First-principles data

Formula & Symmetry & Method & Result \\
\hline
Sc$_{4}$RhPd$_{2}$In & #166 & r2SCAN & CIELAB lightness 69; CIE a* 4; b* value 8; chroma C* 9 \\
Sc$_{4}$SnBiTe$_{2}$ & #10 & r2SCAN+rVV10 & worst-axis ρ$_{0λ}$ 26.7 ×10⁻¹⁶ Ω m² \\